crystal, space group, method, result
SrLi6F8, R-3, r2SCAN+D3(BJ), hole mass (harmonic mean over directions) 4.455 m_e
TiSc2Li3S6, "C2/m, No. 12", HSE, calculated band gap 1.66 eV